DFT results

We ran DFT (PBE) on Fe2GaO4 (space group Imma) and found that its cell volume V is 299.7 Å³, its number of formula units Z is 4 and its volume per atom is 10.70 Å³. When HgS2O7 (space group P2_1/c) is calculated with r2SCAN meta-GGA, the cell volume V (Z = 4) is 563.6 Å³. When Ba2Zn5In3 (space group P-4m2) is calculated with r2SCAN meta-GGA, the cell volume V is 247.5 Å³ and the number of formula units Z is 1. When MgSiP2 (magnesium silicon diphosphide) (space group Pna2_1) is calculated with PET-MAD-S 1.6 (machine-learned potential), the cell volume V (Z = 4) is 337.3 Å³. When Sc2Ti2O7 (space group C2/m) is calculated with rigid-ion Morse (force field), the cell volume V is 290.7 Å³ and the number of formula units Z is 2. We ran rVV10 on InGa2TeSe2 (space group P3m1) and found that its cell volume V (12 atoms) is 351.0 Å³. When B2 titanium monoaluminide (space group Pm-3m) is calculated with r2SCAN meta-GGA, the cell volume V is 31.90 Å³ and the number of formula units Z is 1. We ran PET-OMat-S (machine-learned potential) on BeCdHg4Zn2Te8 (space group Cm) and found that its cell volume V (Z = 2) is 1056 Å³ and its volume per atom is 32.99 Å³. When KRhO2 (space group R-3m) is calculated with r2SCAN meta-GGA, the cell volume V (hexagonal axes) is 151.5 Å³ and the number of formula units Z is 3. When BeI2 (space group I41/acd) is calculated with SCAN, the cell volume V is 3362 Å³ and the number of atoms in the cell is 96. When ScZr2N3 (space group I4/mmm) is calculated with r2SCAN meta-GGA, the cell volume V (12 atoms) is 141.8 Å³. When Ti6GaSb (space group Pm-3) is calculated with r2SCAN meta-GGA, the cell volume V (Z = 1) is 136.3 Å³ and the volume per atom is 17.04 Å³. When Ni2CuAl (space group I4/mmm) is calculated with r2SCAN meta-GGA, the cell volume V (8 atoms) is 90.00 Å³. We ran MACE-MPA-0 (machine-learned potential) on LiCuZnSnS2Se2 (space group P1) and found that its cell volume V (8 atoms) is 181.3 Å³ and its volume per atom is 22.66 Å³. When Al7BN8 (space group Cm) is calculated with r2SCAN meta-GGA, the cell volume V (Z = 2) is 313.9 Å³. When Mn2RuAuSb2 (space group P-4m2) is calculated with DFT (PBEsol), the cell volume V is 115.8 Å³, the number of formula units Z is 1 and the volume per atom is 19.30 Å³. When HfTi2NiSi4 (space group Pm) is calculated with DFT (PBEsol), the cell volume V (Z = 1) is 115.0 Å³. We ran r2SCAN meta-GGA on L21 Fe2MnGa (remark: not the ground state) and found that its cell volume V is 198.8 Å³ and its number of atoms in the cell is 16. When Mg4La4N4SO3 (space group Cm) is calculated with DFT (PBEsol), the cell volume V (32 atoms) is 551.4 Å³. We ran PET-OMAD-S (machine-learned potential) on Pd6ZnHg (space group P-6m2) and found that its cell volume V is 120.0 Å³ and its number of atoms in the cell is 8. We ran DFT (PBE) on double perovskite Sr2LuBiO6 and found that its cell volume V (Z = 2) is 299.0 Å³. When KBaZnInO4 (space group I-4) is calculated with r²SCANh, the cell volume V (Z = 2) is 264.3 Å³. We ran r²SCAN+rVV10 on LiBeN (space group P4/nmm) and found that its cell volume V is 42.66 Å³ and its number of formula units Z is 2. When Ti2Nb2MnFe7 (space group P3m1) is calculated with DFT-LDA, the cell volume V is 141.5 Å³ and the number of atoms in the cell is 12.